r2SCAN gives Ba<sub>3</sub>In<sub>2</sub>Ge<sub>3</sub> (Cmcm, orthorhombic) a (ρλ)_max (worst transport axis) of 138 ×10⁻¹⁶ Ω m².